Computed values

[HSE06] TiNb3Pd12 [P-3m1]: unit-cell volume (Z = 1) = 241.2 Å³
[r²SCAN] BaCu2Sn [P63/mmc]: cell volume = 198.7 Å³, number of formula units Z = 2
[HSE06] vanadium pentoxide (V2O5) [Pmmn]: cell volume (14 atoms) = 193.5 Å³
[r2SCAN+rVV10] LiNa2AgO2 [C2/c]: volume of the unit cell = 345.8 Å³, number of atoms in the cell = 24
[PET-OMAD-S (machine-learned potential)] SrMoO4 [P21/c]: volume of the conventional unit cell = 367.4 Å³, number of formula units Z = 4, volume per atom = 15.31 Å³
[EAM (force field)] NiAg3Al3 [R3m]: unit cell volume (hexagonal axes, 21 atoms) = 337.2 Å³
[PET-MAD-S 1.6 (machine-learned potential)] YInGa4Al2N8 [Cm]: cell volume V = 394.4 Å³, number of formula units Z = 2
[PBE] ErIr4B4 [P42/nmc]: volume of the conventional unit cell (Z = 2) = 216.2 Å³
[r2SCAN+SOC] Zr2CN [Pmmn]: cell volume V = 100.6 Å³, number of formula units Z = 2, volume per atom = 12.58 Å³
[r²SCAN] Mg2IrSi [P63/mmc]: conventional cell volume (8 atoms) = 132.8 Å³
[r²SCAN] La2NiAuN [P4/mmm]: unit cell volume (Z = 1) = 102.2 Å³, volume per atom = 20.44 Å³
[HSE06] RbAgF6 [R-3]: unit cell volume (hexagonal axes) = 402.6 Å³, number of formula units Z = 3, volume per atom = 16.77 Å³